RPBE run on In3BP4 (Pmmm, #47) (remark: doubtful: it relaxed to a cell whose proportions differ from the given one's by over 8%) finished: volume of the conventional unit cell = 177.7 Å³, number of formula units Z = 1
PBE+U run on thallium manganese vanadium oxide TlMn3VO6 (Cm, #8) finished: volume of the conventional unit cell (22 atoms) = 303.2 Å³
LDA run on strontium iridium silicide SrIr2Si2 (I4/mmm, #139) finished: unit cell volume = 170.3 Å³, number of formula units Z = 2, volume per atom = 17.03 Å³
PBE run on tungsten tantalum silicide WTaSi (Ima2, #46) finished: volume of the unit cell = 185.3 Å³, number of formula units Z = 4